Computed values

1. tetragonal Ir$_{5}$Ru$_{3}$ (P4/mmm): HSE06 unit cell volume 109.6 Å³, number of atoms in the cell 8, volume per atom 13.69 Å³
2. rhombohedral Mg$_{2}$GeSnO$_{6}$ (R3): PBEsol unit cell volume (hexagonal axes) 316.1 Å³, number of formula units Z 3, volume per atom 10.54 Å³